First-principles data

With HSEsol, we obtain for cubic Laves phase HfV$_2$ a cell volume V of 402.7 Å³ and a number of atoms in the cell of 24. Calculations on In$_4$BP$_5$ in No. 119 with GFN1-xTB (tight binding) yield a unit cell volume of 469.3 Å³, a number of atoms in the cell of 20 and a volume per atom of 23.47 Å³.